Formula, Symmetry, Method, Superconducting temperature by isotropic Eliashberg theory in r2SCAN [K]
HfRhGe, "P-62m, #189", isotropic Eliashberg theory in r2SCAN, 3.2